First-principles data

| compound | space group | case | functional | remark | result |
|---|---|---|---|---|---|
| Hf2Au | I4/mmm | - | r2SCAN | - | L* value 77; CIE a* 1; colour coordinate b* 2; CIELAB chroma 3 |
| orthorhombic NbPdSi | Pnma | under uniaxial strain of -1% in the [100] direction | r2SCAN | - | volume 15.0 A^3/atom |
| trigonal Mg2Al2Te5 | P-3m1 | - | r2SCAN+rVV10 shifted to the HSE06 gap | - | refractive index in the long-wavelength limit 2.70; ion-clamped dielectric constant 7.30; n(589 nm) 2.99; Δn(λ → ∞) 0.145; birefringence Δn at 589 nm 0.295; photon energy hν at the 1 per micron onset of direct absorption 2.27 eV |
| orthorhombic Cs3Fe2S4 | Pnma | - | r2SCAN+rVV10 | - | hull distance 0.0 meV atom⁻¹; cohesive energy per atom 3.88 eV/atom; density 3.98 g/cm3 |
| hexagonal SrY2Si6 | P6/mmm | - | r2SCAN | - | main component Vzz of the EFG tensor at Si -2.12 ×10²¹ V/m²; asymmetry parameter η of the Si EFG tensor 0.50 |
| BaCd2Ti2O7 | Imm2 | - | HSE06 | - | calculated Eg 3.28 eV |
| CaFe2O4-type CaGa2O4 | - | (001) surface, top layer O, then O and 2 Ga, from the bulk band edges | r2SCAN | - | E_vac − E_VBM 5.58 eV |
| orthorhombic Sr2Zn2Al | Immm | - | PBEsol | - | lowest optical-branch frequency at the BZ center (negative for an imaginary mode) 80.09 1/cm |
| triclinic Y2AgBiAl2Ti2O12 | P1 | (001) surface | r2SCAN | - | surface energy γ 1.24 J/m² |
| orthorhombic KAuAmSe3 | Cmcm | - | r2SCAN+rVV10 | - | density of states at the Fermi level with spin-orbit coupling 0.37 per eV per atom |
| orthorhombic Sr4AsNTe | Cmcm | - | r2SCAN+SOC | The undoped crystal's own electrons and holes change the coefficient by 10 μV/K or more up to 10¹⁹ per cm³ at 900 K, and the second set's often at heavier doping and lower temperature too. Those values hang on the gap, and on giving electrons and holes the same relaxation time. r2SCAN usually makes a gap too narrow. HSE06 gives these bands a gap of 1.13 eV | intrinsic electron or hole concentration at 600 K 5.8e+16 cm⁻³; intrinsic electron or hole concentration at 900 K 1e+18 cm⁻³ |
| rhombohedral Cs3MnZr7Cl20 | R-3c | - | r2SCAN+rVV10 | - | band gap pressure coefficient 15.4 meV/GPa; calculated derivative of the band gap with respect to ln V -0.33 eV; calculated hydrostatic deformation potential of the lowest direct gap (dE/d ln V) -0.33 eV; bulk modulus (K) 21.7 GPa |
| triclinic Y3AgCuAuTe6 | P1 | - | AMSET without the carriers' screening of phonons (r2SCAN's bands fitted to HSE06's, with spin-orbit coupling) | - | fraction of hole scattering due to polar phonons in the pure crystal at 900 K 97 %; AMSET peak σS² along the most favorable axis divided by σS² along the least favorable axis at equal p-type doping and 900 K 1.1; peak thermoelectric power factor (PF) for holes along the most favorable axis calculated with AMSET at 900 K 13.8 μW/(cm K²); electrical conductivity σ computed with AMSET for 10¹⁹ cm⁻³ hole doping at 900 K 38 S/cm; μp from AMSET at 900 K and 10¹⁹ holes/cm³ 24 cm²/(V s) |
| tetragonal SrNdInO4 | I4mm | (101) surface | r2SCAN | perhaps lowered by a distortion | surface energy γ 0.91 J/m² |
| orthorhombic Ca3Rh2Bi3 | Cmcm | - | r2SCAN+rVV10 | - | ε2 at 3 eV excluding the intraband (Drude) term 9.8; ε2 at 5 eV excluding the intraband (Drude) term 7.4 |
| trigonal HoYCu2O4 | P-3m1 | - | r2SCAN shifted to the HSE06 gap | - | refractive index in the long-wavelength limit 2.06; ion-clamped dielectric constant 4.24; n(589 nm) 2.14; Δn(λ → ∞) 0.146; birefringence Δn at 589 nm 0.187; Abbe's number 17 |
| ZnSe(110) [F-43m] on a HfS3(001) [P21/m] substrate | - | - | r2SCAN+rVV10 | - | work of separation per unit area 0.21 J/m²; minimum distance across the interface d_min 3.42 Å; interface dipole Δ 0.10 eV |
| orthorhombic C4H4O6Pb | P212121 | - | r2SCAN shifted to the HSE06 gap+SOC | - | refractive index in the long-wavelength limit 1.82; ion-clamped dielectric constant 3.30; n(589 nm) 1.85; Δn(λ → ∞) 0.085; birefringence Δn at 589 nm 0.090; Abbe's number 36 |
| tetragonal Hg2SiTe4 | I-42m | - | r2SCAN+rVV10 | - | effective mass of electrons 0.14 m_0 |
| cristobalite-type BAsO4 | - | - | PBEsol, with the gap widened to HSE06's | - | ε∞ (scissor-corrected to the HSE06 gap) 2.7; static dielectric constant ε0 with a scissor correction to the HSE06 gap 5.3 |
| beta-UO3 | P21 | - | SCAN | it relaxed far from the starting structure | unit-cell edge length a 4.058 Å; lattice constant b 14.138 Å; unit-cell parameter c 10.550 Å; beta 93.87 degrees |
| rhombohedral Te4O9 | R-3 | - | r2SCAN+rVV10 | - | bulk modulus K 53 GPa |
| tetragonal Ag2MgGeSe4 | I-4 | hole carriers | r2SCAN+SOC | The undoped crystal's own electrons and holes change the coefficient by 10 μV/K or more up to 10¹⁸ per cm³ at 900 K, and the second set's often at heavier doping and lower temperature too. Those values hang on the gap, and on giving electrons and holes the same relaxation time. r2SCAN usually makes a gap too narrow. HSE06 gives these bands a gap of 1.54 eV | thermopower at 900 K for a doping level of 1e+18 cm⁻³ 597 μV K⁻¹; thermopower at 900 K for a doping level of 1e+19 cm⁻³ 555 μV K⁻¹; thermopower at 900 K for a doping level of 1e+20 cm⁻³ 361 μV K⁻¹; thermopower at 900 K for a doping level of 1e+21 cm⁻³ 181 μV K⁻¹ |
| tetragonal Mg2Y | I41/amd | Zr substitutional on Y (Zr_Y), substituted fraction x = 1/8 | PBEsol | - | substitution energy E_sub 0.55 eV |
| orthorhombic Sr3Rh2 | Cmmm | - | r2SCAN | - | stiffness coefficient c11 85.8 GPa; stiffness coefficient c12 26.3 GPa; stiffness coefficient c13 17.0 GPa; stiffness coefficient c22 37.9 GPa; stiffness coefficient c23 22.6 GPa; stiffness coefficient c33 59.5 GPa |
| rhombohedral SrCa3Mg6Ga2 | R3m | - | LDA | - | density of states within about 0.4 eV of the Fermi energy 0.630 states/eV per atom |
| rhombohedral Au5InF8 | R-3m | - | r2SCAN | - | volume 15.9 A^3/atom |
| tetragonal Ce4UO10 | I4/m | - | r2SCAN+U | - | plasma energy 0.42 eV; rms band velocity at the Fermi level 0.40 ×10⁵ m/s; ρ0λ product 120 ×10⁻¹⁶ Ω m²; lowest free-carrier plasma energy 0.41 eV; largest intraband plasma frequency 0.45 eV; product of resistivity and electron mean free path along the most favourable axis 109 ×10⁻¹⁶ Ω m² |
| cubic MnFeIrSi | F-43m | - | r2SCAN+SOC | - | Fe orbital moment for magnetization along [1 −1 1] -0.005 μ_B; Fe orbital moment for magnetization along [110] -0.002 μ_B |
| C10H18O4 | P-1 | - | r2SCAN+rVV10 | - | bulk modulus K 14 GPa |
| orthorhombic LaAu3Sn2 | Immm | - | r2SCAN | - | ρλ along the worst axis 40.5 ×10⁻¹⁶ Ω m² |
| VMo3 | Fm-3m | (110) surface | r2SCAN | - | surface energy γ 3.06 J/m² |